First-principles data

Within HSE06, In5N2AsSb2 (No. 160) is found to have a cell volume per atom of 25.0 A^3/atom. fluorite-type CoSi2 (Fm-3m) was studied in SOGGA11, where its bulk modulus equals 160 GPa. Measurements on CoSi2 (Fm-3m) find a bulk modulus of 158 GPa (298 K, 660 Å film on Si(100), from fitted C11 and C12, Brillouin scattering). Within r2SCAN, InV2O5 (No. 63) is found to have a magnetic moment of 0.38 Bohr magnetons per atom. HfTe (No. 62) was studied in r2SCAN, where its calculated E_gap equals 0.00 eV. The (101) surface of Li2CuO2 (Immm) (ending in Li over O, from the bulk band edges) was studied in r2SCAN, where its E_vac − E_CBM equals 3.35 eV. C18H10Cl2O2S2 (No. 14) was studied in DSH, where its calculated E_gap equals 2.83 eV. Within r2SCAN+rVV10 with HSE06 band edges, magnesium orthogermanate (110)/beryllium telluride (110) is found to have a hole barrier from Mg2GeO4 into BeTe of -2.98 eV and an electron barrier from BeTe into Mg2GeO4 of -0.118 eV. Li2Mg2IrAuIn2 (No. 115) was studied in r2SCAN, where its 5d-projected local density of states at the Fermi level per eV per iridium atom equals 0.67, its 5d-projected local density of states at the Fermi level per eV per gold atom equals 0.069, its 5s-projected local density of states at the Fermi level per eV per indium atom equals 0.060 and its 5p-projected local density of states at the Fermi level per eV per indium atom equals 0.64. RbV(HPO3)2 (Cmc21) was studied in r2SCAN+U, where its vibrational Helmholtz energy A_vib at 50 K equals 114 meV atom⁻¹, its vibrational Helmholtz energy A_vib at 100 K equals 112 meV atom⁻¹, its vibrational Helmholtz energy A_vib at 200 K equals 103 meV atom⁻¹, its vibrational Helmholtz energy A_vib at 298 K equals 88 meV atom⁻¹, its vibrational Helmholtz energy A_vib at 600 K equals 13 meV atom⁻¹ and its vibrational Helmholtz energy A_vib at 1000 K equals -134 meV atom⁻¹. Within r2SCAN, In4P2NSb (No. 25) is found to have a cell volume per atom of 24.7 A^3/atom. Within r2SCAN+rVV10, monolayer MoxW1−xTe2 (x = 0.5) stacked on monolayer In2Se3-oct (remark: unreliable, as it has next to no gap) is found to have an interlayer binding energy of 15.7 meV/Å^2, a van der Waals gap of 3.63 Å and an interface dipole potential step of -0.322 eV. Within r2SCAN, the crystalline Ti3ZrC4–amorphous hafnium oxide interface, with 2 interfacial O atoms per nm² (remark: a learned potential made the glass) is found to have a work function Φ of the detached electrode of 4.567 eV and an unrelaxed W_sep of 3.611 J/m^2. Within r2SCAN, Hf2Ga (No. 140) is found to have a DOS at the Fermi level of 0.83 per eV per atom. Within r2SCAN+rVV10, Mg3GaBi2 (No. 12) is found to have a stiffness matrix element C46 of -3.6 GPa. Hole transport in NiSi3P4 (No. 121) was studied in r2SCAN with spin–orbit coupling (remark: The undoped crystal's own electrons and holes change the coefficient by 10 μV/K or more up to 10¹⁹ per cm³ at 600 K and up to 10²⁰ at 900 K, and the second set's often at heavier doping and lower temperature too. Those values hang on the gap, and on giving electrons and holes the same relaxation time. r2SCAN usually makes a gap too narrow. HSE06 gives these bands a gap of 0.90 eV), where its peak τ-scaled power factor σS²/τ at room temperature equals 23 ×10¹⁰ W/(m K² s), its peak τ-scaled power factor σS²/τ at 600 K equals 65 ×10¹⁰ W/(m K² s) and its peak τ-scaled power factor σS²/τ at 900 K equals 100 ×10¹⁰ W/(m K² s). Within r2SCAN, a neutral Ge vacancy (site 1 of 7) in Ge7Si5 (Pm) (24-atom cell) is found to have an avg. 1NN radial relaxation around the defect (+ outward, − inward) of -0.069 Å and a maximum host-atom displacement Δr_max of 0.306 Å. A Se-for-N substitution in beta-silicon nitride (No. 176) (2c site (1/3, 2/3, 0.25)) was studied in r2SCAN with HSE06 band edges (remark: further charges may be stable), where its emission FWHM at room temperature for hole capture in charge state -1 equals 0.71 eV. Within r2SCAN, KAuS5 (No. 72) is found to have a ∂Eg/∂p of -33.8 meV/GPa, a calculated hydrostatic deformation potential of the gap (dE_g/dlnV) of 0.49 eV, a calculated derivative of the smallest direct gap with respect to ln V of 0.92 eV and an inverse volume compressibility of 14.5 GPa. Within r2SCAN, Sr2Pt6SiB (No. 166) is found to have a 4d-projected local density of states at the Fermi level per eV per strontium atom of 0.16, a 5d-projected local density of states at the Fermi level per eV per platinum atom of 0.14, a 3p-projected local density of states at the Fermi level per eV per silicon atom of 0.18 and a 2p-projected local density of states at the Fermi level per eV per boron atom of 0.18. La5Ni2Zn (I4/mcm) was studied in r2SCAN, where its free-carrier plasma frequency equals 2.29 eV, its rms electron group velocity at EF equals 2.39 ×10⁵ m/s, its ρ0λ product equals 25.5 ×10⁻¹⁶ Ω m², its minimum unscreened plasma frequency equals 2.24 eV, its ωp,max equals 2.40 eV and its product of bulk resistivity and mean free path (ρ0λ) along the optimal axis equals 23.2 ×10⁻¹⁶ Ω m². Within r2SCAN, copper niobate (No. 2) is found to have a conduction-band effective mass at 8° to the b direction of 2.6 m_e and a me* (9° from a*) of 28 m_e. CaPt2GaSn (No. 129) was studied in HSE06, where its calculated E_gap equals 0.00 eV. Within PBEsol, UNi2Ge2 (No. 139) ((100) biaxial strain, ε = +2%) is found to have a density of states within about 0.4 eV of the Fermi energy of 1.694 states/eV per atom, a largest atomic spin magnetic moment of 1.828 Bohr magnetons, an E_strain of 6.853 meV atom⁻¹ and a mean in-plane normal stress in the tension-positive convention of 3.447 GPa. Ba2CuFeO3S (No. 129) ((100) biaxial strain, ε = -3.6%) was studied in r2SCAN, where its density of states within about 0.4 eV of the Fermi energy equals 0.132 states/eV per atom, its spin polarization near the Fermi level equals -33.10 %, its largest atomic spin magnetic moment equals 3.982 Bohr magnetons, its E_strain equals 21.10 meV atom⁻¹ and its mean in-plane normal stress in the tension-positive convention equals -5.749 GPa.